Simulation summary

Calculations on orthorhombic CrY2B6 (space group Pbam, no. 55) with r²SCAN yield an energy above the ground-state hull of 35 meV/atom, an energy of cohesion of 6.07 eV/atom, a DOS at the Fermi level of 0.23 per eV per atom, a bare linear specific-heat coefficient γ_b of 4.95 mJ/(mol K²) and a D_calc of 5.11 g cm⁻³.

Calculations on monoclinic Sn4Ag2La3 (space group C2/m, no. 12) with r²SCAN yield an energy above the ground-state hull of 22 meV/atom, an energy of cohesion of 4.11 eV/atom, a DOS at the Fermi level of 0.36 per eV per atom, a bare linear specific-heat coefficient γ_b of 7.65 mJ/(mol K²), a D_calc of 7.40 g cm⁻³ and a formation enthalpy with spin-orbit coupling of -0.714 eV/atom.

Calculations on rhombohedral UK2Te3O12 (space group R-3m, no. 166) with r²SCAN yield an energy above the ground-state hull of 42 meV/atom, an energy of cohesion of 4.41 eV/atom, a DOS at the Fermi level of 0.09 per eV per atom, a bare linear specific-heat coefficient γ_b of 3.8 mJ/(mol K²), a D_calc of 5.04 g cm⁻³ and a formation enthalpy with spin-orbit coupling of -1.733 eV/atom.

With r²SCAN, we obtain for rhombohedral SnRb6F12 (space group R-3, no. 148) an energy above the ground-state hull of 69 meV/atom, an energy of cohesion of 3.56 eV/atom, a DOS at the Fermi level of 0.76 per eV per atom, a bare linear specific-heat coefficient γ_b of 34.0 mJ/(mol K²), a D_calc of 3.41 g cm⁻³ and a formation enthalpy with spin-orbit coupling of -2.599 eV/atom.

Calculations on La2NiIr4As3 (space group P-4m2) with r²SCAN yield an energy above the ground-state hull of 26 meV/atom, an energy of cohesion of 5.76 eV/atom, a DOS at the Fermi level of 0.37 per eV per atom, a bare linear specific-heat coefficient γ_b of 8.7 mJ/(mol K²), a D_calc of 12.16 g cm⁻³ and a formation enthalpy with spin-orbit coupling of -0.786 eV/atom.

With r²SCAN, we obtain for Sc2ZrRu5B2 (space group P4/mbm) an energy above the ground-state hull of 71 meV/atom, an energy of cohesion of 6.35 eV/atom, a DOS at the Fermi level of 0.65 per eV per atom, a bare linear specific-heat coefficient γ_b of 15.4 mJ/(mol K²) and a D_calc of 8.46 g cm⁻³.

Calculations on trigonal Al2Pt2Rh (space group P-3m1, no. 164) with PBEsol+DMFT yield a Sommerfeld coefficient of 2.690 mJ/(mol K²).

Calculations on cubic Pt2HfMg (space group Fm-3m, no. 225) with PET-OMAD-S (machine-learned potential) yield a lowest q = 0 optical phonon frequency ν_opt (minus sign if imaginary) of 69.68 cm⁻¹, a directionally averaged linear coefficient of thermal expansion (CTE) at room temperature of 10.86 10⁻⁶/K, a Grüneisen parameter at room temperature of 2.204, a C_p(300 K) of 97.48 J/(mol K) and an entropy S at T = 298.15 K of 171.60 J/(mol K).

Calculations on trigonal TaHfN (space group P3m1, no. 156) with r²SCAN, harmonic, at constant volume yield a harmonic heat capacity at 298 K by r2SCAN of 62.7 J/(mol K).

With r²SCAN, we obtain for orthorhombic TaHfP (space group Pnma, no. 62) an energy above the ground-state hull of 0.0 meV/atom, an energy of cohesion of 6.96 eV/atom, a DOS at the Fermi level of 0.45 per eV per atom, a bare linear specific-heat coefficient γ_b of 3.21 mJ/(mol K²), a D_calc of 13.01 g cm⁻³ and a formation enthalpy with spin-orbit coupling of -1.071 eV/atom.

With PET-OMAD-S (machine-learned potential), we obtain for trigonal ordered In0.5Al0.5N (space group P3m1, no. 156) an entropy S at T = 298.15 K of 34.42 J/(mol K).

Calculations on rhombohedral RuCoF6 (space group R-3, no. 148) with r²SCAN+U yield a vibrational entropy at 50 K of 13.6 J/(mol K), a vibrational entropy at 100 K of 49.6 J/(mol K), a vibrational entropy at 200 K of 125.6 J/(mol K), a vibrational entropy at 298 K of 185.6 J/(mol K), a vibrational entropy at 600 K of 311.2 J/(mol K) and a vibrational entropy at 1000 K of 409.6 J/(mol K).

With PBEsol+DMFT, we obtain for a rhombohedral Al3Co2(10-11) slab (space group R-3m, no. 166) (9.4 Å film) a Sommerfeld coefficient of 30.245 mJ/(mol K²).

With r²SCAN, harmonic, we obtain for Ba7MgTa16O48 (space group Cm) a band-edge frequency ratio f_upper/f_lower of the first phononic bandgap calculated with r2SCAN (1 if no gap exists) of 1.06, an E_ZPE (r2SCAN) of 65.8 meV/atom and a lattice vibrational entropy (r2SCAN, T = 298 K) of 1642 J/(mol K).

Calculations on BaAgPdF6 (space group P1) with r²SCAN yield a vibrational entropy at 50 K of 41.4 J/(mol K), a vibrational entropy at 100 K of 104.4 J/(mol K), a vibrational entropy at 200 K of 209.7 J/(mol K), a vibrational entropy at 298 K of 286.2 J/(mol K), a vibrational entropy at 600 K of 432.9 J/(mol K) and a vibrational entropy at 1000 K of 545.4 J/(mol K).

With PBEsol+DMFT, we obtain for Ti4AuSnC2 (space group P-6m2) (on the lattice of V4AuSnC2) a Sommerfeld coefficient of 15.072 mJ/(mol K²).